Simulation summary

Crystal & Space group & Case & Functional & Surface electron affinity χ [eV] \\
\hline
ordered MgTe$_{0.5}$Se$_{0.5}$ & I$\bar{4}$2d & (101)-oriented surface, top layer a half layer of Te, then Mg, from the bulk band edges & DFT-HSE06 & 3.4 \\
AgCs$_{2}$S$_{4}$V & Fddd & (010)-oriented surface, 10.5 Å thick layer & DFT-HSE06 & 3.3 \\